DFT results

ScIr contact on SiGe(110); r²SCAN with HSE06 band edges (remark: this method failed its lab check); electron barrier: 0.58 eV; hole barrier: 0.45 eV
perovskite RhSmO<sub>3</sub>; r²SCAN; shear modulus: 74.5 GPa; Young's modulus: 199 GPa; Poisson ratio: 0.34; density: 8.44 g/cm³; hydrostatic bulk modulus: 202 GPa; universal anisotropy index: 0.91
SnPd<sub>2</sub>Ag<sub>3</sub> (space group C2, monoclinic), 7.5 GPa; HSE06; calculated band gap: 0.00 eV
Ga<sub>4</sub>Sc<sub>3</sub>O<sub>10</sub> (space group R-3m, rhombohedral); r²SCAN; bulk modulus: 100 GPa
Ga<sub>2</sub>InSbAs<sub>2</sub> (space group Imm2, orthorhombic); r²SCAN (remark: without LO-TO splitting); top optical phonon: 244 cm⁻¹
C9H16O3 (space group P21); r²SCAN+rVV10; energy of formation: -0.34 eV per atom
cinnabar-type HgSe (space group P3221), Se on Hg's site, in the growth that favours it most; r²SCAN+rVV10 with HSE06 band edges (remark: further charges may be stable); formation energy with Fermi level at valence band top (charge 0): 0.76 eV
ZrNpScO<sub>6</sub> (space group P4<sub>2</sub>nm, tetragonal); r²SCAN; hole mass (in the ab plane): 9.4 m_e
HgCa<sub>2</sub>Rb<sub>3</sub>F<sub>9</sub> (space group P-3m1, trigonal); r²SCAN; nearest neighbours (Ca–F): 2.21 Å; nearest neighbours (Hg–F): 2.28 Å; nearest neighbours (Rb–F): 3.12 Å
Al2SbAs (space group I-42d); r²SCAN+rVV10; density: 4.04 g/cm³; energy above competing phases: 18 meV/atom; cohesive energy: 3.74 eV/atom
Al<sub>4</sub>Sc<sub>3</sub>YGe<sub>4</sub> (space group Cm, monoclinic); PBEsol; lowest optical phonon at the zone centre (negative if imaginary): 106.4 cm⁻¹
RuMgO<sub>4</sub> (space group P2<sub>1</sub>/c, monoclinic); r²SCAN; net moment: 0.00 μB per atom